Calculated properties

NbMoAgAl5 [Pmm2] / hybrid DFT (HSE06) / unit cell volume (8 atoms) 124.9 Å³ / volume per atom 15.61 Å³